First-principles data

According to r2SCAN with HSE06 band edges, Au on Cd2SeTe(001) (remark: this method failed a lab check: a barrier's change between two contacts on one III–V crystal; this method failed a lab check: a barrier's change between two nitrides or other such compounds on Si or Ge) has an electron barrier of 0.21 eV and a hole barrier of 0.88 eV. At the r2SCAN with hybrid band edges level, amorphous La0.5Sm0.5O1.09N0.27 on Si (remark: a learned potential made the glass; this method failed its lab check; 4f levels left out) shows an electron barrier of 1.211 eV and a hole barrier of 1.074 eV. At the r2SCAN+rVV10 with HSE06 band edges level, Si(100) [Fd-3m] with a TiSi(110) [Pnma] overlayer (remark: this method failed a lab check: a barrier's change between two metals on one substrate) shows an electron barrier of 0.58 eV and a hole barrier of 0.54 eV. According to r2SCAN+rVV10 with HSE06 band edges, MoSe2(0001) [P63/mmc] with a K(110) [Im-3m] overlayer (remark: this method failed a lab check: a barrier's change between two metals on one substrate) has an electron barrier of 0.384 eV and a hole barrier of 1.02 eV. According to r2SCAN+rVV10 with HSE06 band edges, P6/mmm LaCu2(10-10) on I-4 BPO4(100) (remark: this method failed a lab check: a barrier's change between two metals on one substrate) has an electron barrier of 4.15 eV and a hole barrier of 5.48 eV. According to r2SCAN with HSE06 band edges, the interface between Mo3Si and InAlAs2(110) (remark: this method failed a lab check: a barrier's change between two contacts on one III–V crystal; this method failed a lab check: a barrier's change between two nitrides or other such compounds on Si or Ge) has an electron barrier of 0.46 eV and a hole barrier of 0.90 eV. According to r2SCAN+rVV10 with HSE06 band edges, CaGa2As2(10-14) [R-3m] with a La2BiO2(103) [I4/mmm] overlayer (remark: this method failed a lab check: a barrier's change between two metals on one substrate) has an electron barrier of 0.92 eV and a hole barrier of -0.52 eV. At the r2SCAN+rVV10 with HSE06 band edges level, AgScO2(0001) [R-3m] with a Sn(110) [I41/amd] overlayer (remark: this method failed a lab check: a barrier's change between two metals on one substrate) shows an electron barrier of 2.17 eV and a hole barrier of 1.35 eV. According to r2SCAN with HSE06 band edges, BaSi on Si(111) has an electron barrier of 0.545 eV and a hole barrier of 0.574 eV. At the r2SCAN+rVV10 with HSE06 band edges level, Cu2CdSnS4(001) [I-42m] with an YZn(100) [Pm-3m] overlayer (remark: this method failed a lab check: a barrier's change between two metals on one substrate) shows an electron barrier of 0.00355 eV and a hole barrier of 1.07 eV. At the r2SCAN+rVV10 with HSE06 band edges level, NiAl(110) on HfO2(210) (polar orthorhombic hafnia structure) shows an electron barrier of 2.44 eV. According to r2SCAN+rVV10 with HSE06 band edges, NdNbO4(110) [C2/c] with a LaZn(100) [Pm-3m] overlayer (remark: this method failed a lab check: a barrier's change between two metals on one substrate; 4f levels left out) has an electron barrier of 0.573 eV and a hole barrier of 4.61 eV.